First-principles data

compound	symmetry	case	theory	remark	result
wurtzite zinc oxide	P63mc, no. 186	O vacancy (V(O))	r2SCAN with HSE06 band edges	further charges may be stable	no-phonon line energy for electron trapping by the defect in charge state +1 1.31 eV; Franck–Condon relaxation energy on electron trapping by the +1 charge state 0.98 eV; average phonon energy for electron capture in charge state +1 24 meV; lower bound on the electron–phonon coupling strength (Huang–Rhys S) for electron capture at defect charge +1 40.3; classical ΔEb for nonradiative electron capture at charge +1 0.03 eV
Zr2PdSi2	C2/m, no. 12	-	HSE06	-	calculated band-gap energy 0.0 eV
LiMnGe2O6	C2/c, no. 15	-	r2SCAN+U	-	total magnetic moment per atom 0.0 μ_B/atom
Ni2Pt3Au	P4/mmm, no. 123	-	r2SCAN	-	optical dielectric constant (real part, 633 nm) -13; imaginary part of the dielectric constant at a wavelength of 633 nm 21
Ba2MgS3	Pnma, no. 62	-	r2SCAN+rVV10	-	mean Bader basin volume V_Bader of Ba 27.0 Å^3; mean Bader basin volume V_Bader of Mg 6.1 Å^3; mean Bader basin volume V_Bader of S 35.0 Å^3
Ag6SnF12	R-3	-	HSE06	-	calculated band-gap energy 0.0 eV
junction between Si0.5625Ge0.4375 and Si0.9375Sn0.0625, pseudomorphic on Si(001)	-	-	HSE06 with spin–orbit coupling	-	CBM of Si0.9375Sn0.0625 relative to Si0.5625Ge0.4375 -0.171 eV; VBM of Si0.5625Ge0.4375 relative to Si0.9375Sn0.0625 0.201 eV; calculated band gap of Si0.5625Ge0.4375 0.816 eV; calculated band gap of Si0.9375Sn0.0625 0.846 eV
La2NiPN	P21/m, no. 11	-	r2SCAN	-	P 3p orbital occupancy per atom 3.9; DOS-weighted average of E − EF over occupied P 3p states -3.11 eV; N 2p orbital occupancy per atom 4.0; DOS-weighted average of E − EF over occupied N 2p states -3.39 eV
Na3WF7	Cm, no. 8	-	r2SCAN+U	-	energy above the ground-state hull 0.0 meV per atom; density 4.35 g cm⁻³
R-3m As(0001) on Pmn21 Cu2HgSiS4(010)	-	-	r2SCAN+rVV10	-	shortest distance across the interface 2.44 Å; dipole-induced potential shift at the interface -0.320 eV
Pd25Ge9	P-3, no. 147	-	r2SCAN	-	total magnetic moment per atom 0.0 μ_B/atom
Ba2Cu2RuO6	C2/m	-	r2SCAN	-	density 6.39 g cm⁻³
MgP	P42/mnm, no. 136	at 600 K	r2SCAN	-	lattice thermal conductivity κL in the a direction 5.6 W m⁻¹ K⁻¹; lattice thermal conductivity along the b axis 5.6 W m⁻¹ K⁻¹; lattice thermal conductivity along the c axis 6.8 W m⁻¹ K⁻¹
HfWGe2Si2	P4mm, no. 99	-	PET-OMAD-S (machine-learned potential)	-	volume per atom 15 Å3/atom
RbTlCdF4	I4mm, no. 107	-	r2SCAN	-	energy above the ground-state hull 29 meV per atom; cohesive energy of the solid 3.50 eV per atom; density 5.95 g cm⁻³; formation energy per atom including spin-orbit coupling -2.416 eV per atom
Ca2AuO2I	R-3m, no. 166	+0.75% biaxial strain in the (10-10) plane	PBEsol	-	photon energy at which the absorption coefficient reaches 10 μm⁻¹ 3.118 eV; reflectance at 589 nm 17.93 %; index of refraction n for 589 nm light 2.469; extinction coefficient at 589 nm 0.000; index of refraction n for 193 nm light 2.295; extinction coefficient at 193 nm 1.495